Calculated properties

formula; symmetry; system; functional; remark; result; experiment
Ca2Au3Zn4In; P-4m2; -; DFT-r2SCAN; -; "nearest neighbours (Au–Zn) 2.51 Å; nearest neighbours (Zn–In) 2.69 Å; nearest neighbours (Ca–Au) 3.24 Å"; -
tetragonal Ti2GeO6; #136; -; DFT-r2SCAN; -; formation energy -2.79 eV per atom; -
strontium yttrium oxide; Cmcm, #63; Mn substituting for Y, at the allowed chemical potentials that minimize its formation energy; r²SCAN with HSE06 band edges; further charges may be stable; formation energy with Fermi level at valence band top (charge -1) 4.15 eV; -
tetragonal Pb3SnSe2Te2; #123; under uniaxial strain of +1.5% in the [110] direction; BLYP; -; volume 35.6 Å³ per atom; -
orthorhombic KCoNp2S4; #63; -; DFT-r2SCAN; -; net magnetic moment 0.00 μB per atom; -
triclinic C36H32O4; #2; -; rVV10; -; longest distance from H to its first shell of neighbours 1.100 Å; -
monoclinic KSb; #14; lattice parameters and atomic positions from r2SCAN+rVV10; G₀W₀@r²SCAN, plus r²SCAN's shift by spin-orbit coupling; -; calculated least direct gap 1.55 eV; band gap 0.9 eV
tetragonal Zr4CoAg; #123; -; DFT-r2SCAN; -; "elastic constant (C11) 194 GPa; elastic constant (C12) 54.6 GPa; elastic constant (C13) 89.1 GPa; elastic constant (C33) 147 GPa; elastic constant (C44) 66.8 GPa; elastic constant (C66) 42.0 GPa"; -